Q: What does r2SCAN give for Na2NbS3 (P-1)?
A: The niobium electric field gradient (Vzz) is 4.51 ×10²¹ V/m², the Nb-site field-gradient asymmetry parameter is 0.59, the magnitude of the Nb quadrupole coupling constant is 34.9 MHz and the highest Nb NQR frequency is 5.65 MHz.

Task: estimate the r2SCAN result for CaIrO3 (Pnma).
Answer: O a-axis RMS displacement at 298 K 0.080 Å, root-mean-square displacement of oxygen atoms along b at 298 K 0.082 Å and rms displacement of O along c at 298 K 0.079 Å